Within MACE-MPA-0 (machine-learned potential), BaPbTi2O6 (space group Pmm2, no. 25) is found to have a conventional cell volume of 140.8 Å³, a number of formula units Z of 1 and a volume per atom of 14.08 Å³.
RuSi2O6 (space group P-31m, no. 162) was studied in DFT-r2SCAN, where its conventional cell volume equals 78.30 Å³ and its number of formula units Z equals 1.
Within DFT-r2SCAN, rocksalt GaN is found to have a conventional cell volume of 75.40 Å³ and a number of atoms in the cell of 8.
Within r²SCAN+U+rVV10, CoCl2 (space group P42/nmc, no. 137) is found to have a conventional cell volume (Z = 2) of 142.3 Å³ and a volume per atom of 23.71 Å³.